Computed values

- LiBeH3 (P213): the learned potential PET-MAD, at its own relaxed structure and not DFT's equilibrium volume predicted by a machine-learned interatomic potential 8.63 Å³/atom, formation energy ΔEf predicted by a machine-learned interatomic potential (MLIP) for its own relaxed structure -0.130 eV/atom, energy above the convex hull after relaxation with a machine-learned potential alone 149 meV atom⁻¹
- Y₄Si₂Bi (I4̄2d, #122): a learned potential, which relaxed it where DFT didn't equilibrium volume predicted by a machine-learned interatomic potential 25.34 Å³/atom, formation energy ΔEf predicted by a machine-learned interatomic potential (MLIP) for its own relaxed structure -0.836 eV/atom, energy above the convex hull after relaxation with a machine-learned potential alone 56 meV atom⁻¹
- MnRu₂P₂ (I4/mmm, #139): the learned potential PET-OMATPES, at its own relaxed structure and not DFT's equilibrium volume predicted by a machine-learned interatomic potential 14.46 Å³/atom, formation energy ΔEf predicted by a machine-learned interatomic potential (MLIP) for its own relaxed structure -0.584 eV/atom, energy above the convex hull after relaxation with a machine-learned potential alone 78 meV atom⁻¹
- Mn₂MoF₇ (C2/m, #12): the learned potential PET-OMATPES, at its own relaxed structure and not DFT's equilibrium volume predicted by a machine-learned interatomic potential 15.19 Å³/atom, formation energy ΔEf predicted by a machine-learned interatomic potential (MLIP) for its own relaxed structure -2.741 eV/atom, energy above the convex hull after relaxation with a machine-learned potential alone 51 meV atom⁻¹
- NbSb (P6/mmm, #191): a learned potential, which relaxed it where DFT didn't equilibrium volume predicted by a machine-learned interatomic potential 22.43 Å³/atom, formation energy ΔEf predicted by a machine-learned interatomic potential (MLIP) for its own relaxed structure -0.201 eV/atom, energy above the convex hull after relaxation with a machine-learned potential alone 184 meV atom⁻¹
- NaMnF₃ (Fddd, #70): a learned potential, which relaxed it where DFT didn't equilibrium volume predicted by a machine-learned interatomic potential 13.93 Å³/atom, formation energy ΔEf predicted by a machine-learned interatomic potential (MLIP) for its own relaxed structure -2.962 eV/atom, energy above the convex hull after relaxation with a machine-learned potential alone 38 meV atom⁻¹
- BeCoSiO₄ (I2₁2₁2₁, #24): the learned potential PET-OMATPES, at its own relaxed structure and not DFT's equilibrium volume predicted by a machine-learned interatomic potential 9.42 Å³/atom, formation energy ΔEf predicted by a machine-learned interatomic potential (MLIP) for its own relaxed structure -2.395 eV/atom, energy above the convex hull after relaxation with a machine-learned potential alone 86 meV atom⁻¹
- Ca₃Y₅Cu₂Zn₂ (P4/mmm, #123): a learned potential, which relaxed it where DFT didn't equilibrium volume predicted by a machine-learned interatomic potential 27.04 Å³/atom, formation energy ΔEf predicted by a machine-learned interatomic potential (MLIP) for its own relaxed structure -0.161 eV/atom, energy above the convex hull after relaxation with a machine-learned potential alone 47 meV atom⁻¹
- Ti3P2H2 (R-3m): a learned potential, which relaxed it where DFT didn't equilibrium volume predicted by a machine-learned interatomic potential 11.82 Å³/atom, formation energy ΔEf predicted by a machine-learned interatomic potential (MLIP) for its own relaxed structure -0.865 eV/atom, energy above the convex hull after relaxation with a machine-learned potential alone 37 meV atom⁻¹
- CsMnPt₄Hg₃ (Cm, #8): the learned potential PET-OMATPES, at its own relaxed structure and not DFT's equilibrium volume predicted by a machine-learned interatomic potential 24.57 Å³/atom, formation energy ΔEf predicted by a machine-learned interatomic potential (MLIP) for its own relaxed structure -0.105 eV/atom, energy above the convex hull after relaxation with a machine-learned potential alone 267 meV atom⁻¹
- HfSb (P6/mmm, #191): a learned potential, which relaxed it where DFT didn't equilibrium volume predicted by a machine-learned interatomic potential 24.92 Å³/atom, formation energy ΔEf predicted by a machine-learned interatomic potential (MLIP) for its own relaxed structure -0.464 eV/atom, energy above the convex hull after relaxation with a machine-learned potential alone 257 meV atom⁻¹
- MnSb (P6₃/mmc, #194): the learned potential PET-OMATPES, at its own relaxed structure and not DFT's equilibrium volume predicted by a machine-learned interatomic potential 23.85 Å³/atom, formation energy ΔEf predicted by a machine-learned interatomic potential (MLIP) for its own relaxed structure -0.079 eV/atom, energy above the convex hull after relaxation with a machine-learned potential alone 246 meV atom⁻¹
- La₄Si₂TeI₃ (Pm, #6): a learned potential, which relaxed it where DFT didn't equilibrium volume predicted by a machine-learned interatomic potential 32.24 Å³/atom, formation energy ΔEf predicted by a machine-learned interatomic potential (MLIP) for its own relaxed structure -1.384 eV/atom, energy above the convex hull after relaxation with a machine-learned potential alone 41 meV atom⁻¹
- Y₂Pt₅In₄ (P3̄m1, #164): a learned potential, which relaxed it where DFT didn't equilibrium volume predicted by a machine-learned interatomic potential 20.31 Å³/atom, formation energy ΔEf predicted by a machine-learned interatomic potential (MLIP) for its own relaxed structure -0.828 eV/atom, energy above the convex hull after relaxation with a machine-learned potential alone 53 meV atom⁻¹
- Bi₃Fe₂Mo₂O₁₃ (Fmm2, #42): a learned potential, which relaxed it where DFT didn't equilibrium volume predicted by a machine-learned interatomic potential 12.59 Å³/atom, formation energy ΔEf predicted by a machine-learned interatomic potential (MLIP) for its own relaxed structure -1.584 eV/atom, energy above the convex hull after relaxation with a machine-learned potential alone 111 meV atom⁻¹
- NaO₄H₇ (Cm, #8): a learned potential, which relaxed it where DFT didn't equilibrium volume predicted by a machine-learned interatomic potential 7.63 Å³/atom, formation energy ΔEf predicted by a machine-learned interatomic potential (MLIP) for its own relaxed structure -1.214 eV/atom, energy above the convex hull after relaxation with a machine-learned potential alone 27 meV atom⁻¹